We ran r2SCAN on Sr2Zn2MnF12 (P-1) (remark: another spin order may be lower) and found that its total spin moment is 2.99 μB per formula unit.